Simulation summary

[LDA] Er7In9O24 (R-3): average volume per atom = 13 Å³/atom
[r2SCAN] V6CrPt (Amm2): V 3d PDOS per atom integrated over occupied states = 4.0, DOS-weighted average of E − EF over occupied V 3d states = -1.57 eV, Cr 3d PDOS per atom integrated over occupied states = 5.2, DOS-weighted average of E − EF over occupied Cr 3d states = -1.82 eV, Pt 5d PDOS per atom integrated over occupied states = 8.8, DOS-weighted average of E − EF over occupied Pt 5d states = -4.72 eV
[r2SCAN] CrFeIr2 (P4/mmm): main component Vzz of the EFG tensor at Cr = -1.17 ×10²¹ V/m², (Vxx − Vyy)/Vzz at the Cr site = 0.00, abs(CQ) for Cr = 4.23 MHz, highest pure quadrupole resonance frequency of chromium = 2.11 MHz, main component Vzz of the EFG tensor at Fe = -1.05 ×10²¹ V/m², (Vxx − Vyy)/Vzz at the Fe site = 0.00
[r²SCAN+rVV10] BaAuScTe3 (P21/m), (100) surface, ending in Au over Te: directionally averaged tensile surface stress = 0.2 N/m
[r²SCAN with spin–orbit coupling] SrHg2Sn2 (C2/m), electrons (remark: The undoped crystal's own electrons and holes change the coefficient by 10 μV/K or more up to 10²¹ per cm³ at 300 K, up to 10²¹ at 600 K and up to 10²¹ at 900 K, and the second set's often at heavier doping and lower temperature too. Those values hang on the overlap, and on giving electrons and holes the same relaxation time. r2SCAN can close a real gap): highest power factor normalised by the relaxation time at 300 K = 0.16 ×10¹⁰ W/(m K² s), highest power factor normalised by the relaxation time at 600 K = 0.93 ×10¹⁰ W/(m K² s), highest power factor normalised by the relaxation time at 900 K = 2.1 ×10¹⁰ W/(m K² s)
[HSE06] LiAgCuBr4 (Imma): magnitude of the largest Cu magnetic moment within atomic spheres = 0.59 Bohr magnetons
[PBEsol] Ir2In2B (Immm), at 3 GPa: minimum optical phonon frequency ω_min at the Γ point (imaginary modes negative) = 77.94 cm^-1
[r2SCAN] Ni6Cu5Sn (Cmmm): mean atoms-in-molecules (AIM) basin volume for Ni = 11.4 Å³, mean atoms-in-molecules (AIM) basin volume for Cu = 11.0 Å³, mean atoms-in-molecules (AIM) basin volume for Sn = 14.8 Å³
[r2SCAN] TaWCo6 (P-6m2): average Bader charge of Ta = 1.27 e, average Bader charge of W = 0.67 e, average Bader charge of Co = -0.32 e
[PBEsol with spin–orbit coupling] TaNbMn2 (P4/mmm): superconducting Tc for a Coulomb pseudopotential of 0.10 = 0.00 K, superconducting Tc for a Coulomb pseudopotential of 0.16 = 0.00 K
[r2SCAN] Y5AgGa4 (P4/mmm): Y 4d PDOS per atom integrated over occupied states = 2.1, DOS-weighted average of E − EF over occupied Y 4d states = -2.20 eV, Ag 4d PDOS per atom integrated over occupied states = 9.7, DOS-weighted average of E − EF over occupied Ag 4d states = -5.17 eV, Ga 4s PDOS per atom integrated over occupied states = 1.2, DOS-weighted average of E − EF over occupied Ga 4s states = -6.50 eV
[r2SCAN] TbCu2Si2 (I4/mmm): shear modulus = 80.7 GPa, Young modulus = 199 GPa, Poisson's ratio σ = 0.24, density = 7.29 g/cm^3, bulk modulus under hydrostatic loading = 126 GPa, A^U = 0.16
[PET-OMAD-S (machine-learned potential)] CaPbMo2O8 (I-4): incompressibility = 73 GPa
[HSE06] InAlSb2 (P-4m2), magnesium incorporated on the indium sublattice: acceptor ionization energy (0/−) = 0.03 eV, trap depth Ec − Et (0/−) = 1.23 eV
[r2SCAN] MgBeSiS4 (I-4): 58.4 nm reflectivity calculated with time-dependent DFT = 10.6 %, 30.4 nm reflectivity calculated with time-dependent DFT = 0.21 %, 1/α at 58.4 nm (TDDFT) = 19.4 nm, 1/α at 30.4 nm (TDDFT) = 354.2 nm
[r²SCAN+rVV10 with HSE06 band edges] BiInS3 (P2_1/m), indium-site vacancy, under the most favorable growth conditions for the defect (remark: further charges may be stable): E_form (EF at midgap) = 1.50 eV
[r²SCAN+rVV10] Na2SrI4 (Imma): mean atoms-in-molecules (AIM) basin volume for Na = 10.7 Å³, mean atoms-in-molecules (AIM) basin volume for Sr = 20.6 Å³, mean atoms-in-molecules (AIM) basin volume for I = 60.3 Å³
[r2SCAN] Li2CaHfF8 (I-4): cohesive energy with SOC = 5.38 eV atom⁻¹
[r2SCAN] BeHgPbSe4 (I-4): C13 = 31.69 GPa, C33 = 51.08 GPa, C44 = 25.04 GPa, Poisson's ratio (Hill) = 0.301, longitudinal sound velocity vl (polycrystalline) = 3.001 km s⁻¹, isotropic aggregate VS = 1.602 km s⁻¹
[r²SCAN shifted to the HSE06 gap] RaAg6F12 (R-3m): direct-transition absorption onset at α = 10 × 10⁴ cm⁻¹ = 0.83 eV, direct contribution to the absorption coefficient at 589 nm = 37 per μm, ideal solar conversion efficiency of a 0.5 micron thick PV cell without phonon-assisted absorption = 23.0 %
[r2SCAN] BeGeN2 (Pna2_1): ΔE_hull = 0.0 meV/atom, energy of cohesion = 5.08 eV atom⁻¹, density = 4.96 g/cm^3
[r²SCAN+U] Cs2Mn3PuF12 (C2/m): magnitude of the Mn spin magnetic moment with spin-orbit coupling = 4.03 Bohr magnetons, magnitude of the Pu spin magnetic moment with spin-orbit coupling = 3.97 Bohr magnetons, total spin magnetic moment with spin-orbit coupling = 18.85 μB per formula unit
[r2SCAN] Sc2ZrNbN4 (P2/m): average volume per atom = 11 Å³/atom
[r²SCAN with spin–orbit coupling] CsHg2AlS4 (I222): valence-band spin splitting = 0.00 meV, coefficient α of the SOC-induced valence-band spin splitting = 0.07 eV Å, spin splitting of the conduction band = 0.00 meV, conduction band spin splitting parameter αc = 0.12 eV Å